First-principles data

r²SCAN+U predicts that CuFeF6 (P2_1/c) has a density of 3.97 g/cm³ and an energy above competing phases of -12 meV/atom. DFT (PBE) predicts that CsGaS2-mC16 (C2/c) has a density of 3.34 g/cm³, an energy above competing phases of -62 meV/atom and a cohesive energy of 3.44 eV/atom. DFT (r2SCAN) gives Cs2AgH3 (C2/m) a density of 4.01 g/cm³ and a cohesive energy of 2.05 eV/atom. r²SCAN+U predicts that NaMo2O4 (P-1) has a density of 4.87 g/cm³ and an energy above competing phases of 93 meV/atom. r²SCAN+rVV10 predicts that AgHgScI6 (P312) has a density of 5.79 g/cm³, an energy above competing phases of 30 meV/atom and a cohesive energy of 2.65 eV/atom. DFT (r2SCAN) predicts that CsGaH4 (Pnma) has a density of 2.96 g/cm³, an energy above competing phases of -35 meV/atom and a cohesive energy of 2.42 eV/atom. r²SCAN+rVV10 predicts that AcBe2F7 (R-3) has a density of 5.46 g/cm³, an energy above competing phases of 77 meV/atom and a cohesive energy of 5.67 eV/atom. DFT (PBE) gives BaH2 (Pnma) a density of 4.16 g/cm³, an energy above competing phases of -510 meV/atom and a cohesive energy of 2.65 eV/atom. In the lab, it shows a density of 4.16 g/cm³.